We ran r²SCAN with independent particles and HSE06's gap on Y4Si3H4Br4F10 (C2/m) and found that its polarization anisotropy of the absorption onset is 2.65 eV, its ε∞ (IPA) is 3.27, its maximum theoretical power conversion efficiency (PCE) of a solar absorber layer 500 nm thick is 2.8 % and its optical absorption coefficient α at 589 nm is 0.00 per μm. When Ti3Fe (Cmcm) is calculated with r2SCAN meta-GGA, the N(EF) is 1.12 per eV per atom.